crystal, space group, method, result
cubic Co₅MnSe₈, No. 216, r2SCAN, rms displacement along one axis at 0 K (Co) 0.039 Å; rms displacement along one axis at 0 K (Mn) 0.044 Å; rms displacement along one axis at 0 K (Se) 0.038 Å
PdF2-type CoF₂, -, r2SCAN+U, rms displacement along one axis at 0 K (Co) 0.042 Å; rms displacement along one axis at 0 K (F) 0.060 Å
orthorhombic ordered Hg₀.₂₅Cd₀.₇₅O, No. 31, r2SCAN, rms displacement along one axis at 0 K (Hg) 0.043 Å; rms displacement along one axis at 0 K (Cd) 0.044 Å; rms displacement along one axis at 0 K (O) 0.061 Å
MgGa4O7, C2/c, r2SCAN, rms displacement along one axis at 0 K (Mg) 0.050 Å; rms displacement along one axis at 0 K (Ga) 0.038 Å; rms displacement along one axis at 0 K (O) 0.057 Å
cubic KMgBO₃, No. 198, r2SCAN, rms displacement along one axis at 0 K (K) 0.059 Å; rms displacement along one axis at 0 K (Mg) 0.053 Å; rms displacement along one axis at 0 K (B) 0.055 Å; rms displacement along one axis at 0 K (O) 0.062 Å
cubic NbFeRuAl, No. 216, r2SCAN, rms displacement along one axis at 0 K (Nb) 0.031 Å; rms displacement along one axis at 0 K (Fe) 0.037 Å; rms displacement along one axis at 0 K (Ru) 0.030 Å; rms displacement along one axis at 0 K (Al) 0.046 Å
monoclinic Na₃TaF₈, No. 15, r2SCAN, rms displacement along one axis at 0 K (Na) 0.069 Å; rms displacement along one axis at 0 K (Ta) 0.031 Å; rms displacement along one axis at 0 K (F) 0.065 Å
tetragonal LuOBr, No. 129, r2SCAN+rVV10, rms displacement along one axis at 0 K (Lu) 0.031 Å; rms displacement along one axis at 0 K (O) 0.051 Å; rms displacement along one axis at 0 K (Br) 0.048 Å